r²SCAN+rVV10 run on monoclinic Li3YBr6 (lithium yttrium bromide) (C2) finished: electron DOS effective mass = 3.2 m0, effective conduction band density of states (300 K) = 1.5e+20 cm⁻³, spacing of the two lowest CBs = 0.06 eV, hole effective mass = 1.9 m0, valence-band density-of-states effective mass = 3.0 m0, effective density of states in the valence band at 300 K = 1.3e+20 cm⁻³
r²SCAN+rVV10 run on triclinic C30H34N8O8 (P-1) finished: electron DOS effective mass = 11 m0, effective conduction band density of states (300 K) = 9.4e+20 cm⁻³, spacing of the two lowest CBs = 0.01 eV, hole effective mass = 20 m0, valence-band density-of-states effective mass = 13 m0, effective density of states in the valence band at 300 K = 1.1e+21 cm⁻³
DFT-LDA run on Ga5Al2As7 (Imm2), Ge substituting for Ga (site 3 of 3), 1 in 10 (remark: doubtful: it includes the strain energy of another functional's geometry) finished: ΔE_sub = 1.31 eV
r²SCAN run on tetragonal TiVMoZn (P4mm) finished: ε_2 at 0.5 eV excluding the intraband (Drude) term = 67, ε_2 at 0.75 eV excluding the intraband (Drude) term = 44, ε_2 at 1 eV excluding the intraband (Drude) term = 36, ε_2 at 1.25 eV excluding the intraband (Drude) term = 35, ε_2 at 1.5 eV excluding the intraband (Drude) term = 32, ε_2 at 2 eV excluding the intraband (Drude) term = 31
CAM-B3LYP run on chalcopyrite CuBSe2, ε_[001] = -4.5%, uniaxial finished: calculated band-gap energy = 5.00 eV
r²SCAN run on monoclinic SrAl2GeO6 (C2/c) finished: E above hull = 60 meV per atom, cohesive energy of the solid = 5.85 eV per atom, D_calc = 3.71 g/cm3
r²SCAN+rVV10 run on monoclinic Sn5Te6 (C2/m) (remark: metallic, and in good metals electrons carry most of the heat) finished: Pugh ratio (K/G) = 2.24, P-wave velocity V_P = 3.10 km s⁻¹, transverse elastic wave velocity v_t = 1.64 km s⁻¹, average sound velocity = 1.83 km s⁻¹, Debye temperature (Θ_D) = 172 K, lower limit of lattice thermal conductivity = 0.35 W/mK
r²SCAN, on the structure from B3LYP, of the electrons alone, at long wavelengths run on Cu2SiSe2S (Cmc21) finished: r2SCAN refractive index = 2.959, optical birefringence from the r2SCAN functional = 0.203
HSE run on rhombohedral ordered ZnTe0.5Se0.5 (R3m), Te vacancy finished: ε(0/2+) − E_v = 0.67 eV, E_c − ε(0/2+) = 0.88 eV
r²SCAN+U run on MnCr2TeO8 (Cmmm) finished: modulus of elasticity in shear = 121 GPa, E = 308 GPa, Poisson's ratio = 0.27, D_calc = 5.65 g/cm3, hydrostatic bulk modulus = 219 GPa, universal anisotropy factor A_U = 1.8
GGA-PBEsol run on tetragonal ordered ScP0.5Sb0.5 (P4/mmm) finished: D_calc = 4.712 g/cm3, ⟨d_NN⟩ = 2.775 Å, a = 3.924 Å, c = 5.552 Å, mean distance between the scandium site and the 6 closest atoms = 2.775 Å
r²SCAN run on tetragonal RbCuC2 (P42/mmc), neutral Cu vacancy, supercell of 32 atoms finished: calculated widest gap in the density of states around E_F = 2.038 eV, calculated highest occupied to lowest unoccupied eigenvalue gap = 0.000 eV